Simulation summary

Formula, Symmetry, System, Theory, Result
Ir2CuZn, C2/m, -, HSE06, energy of formation -0.07 eV per atom
ZnAl4GeN6, #8, "neutral Al monovacancy (V_Al) (site 1 of 2), 36-atom simulation cell", r2SCAN, net spin moment of the cell 3 μB; largest spin moment on one atom 0.617 μB
(100) Rb31BaLaTi7O32 surface, #1, -, r2SCAN, surface energy 0.41 J/m²
WRh2Ni, #139, -, RPA@r2SCAN, energy of formation -0.18 eV per atom